{"compound": "TaSi4C5", "space_group": "Imm2", "method": "DFT (PBEsol)", "unit cell volume [Å³]": 220.2, "number of formula units Z": 2, "volume per atom [Å³]": 11.01}
{"compound": "NaBe13", "space_group": "Fm-3c", "method": "r2SCAN+rVV10", "unit cell volume (112 atoms) [Å³]": 1064}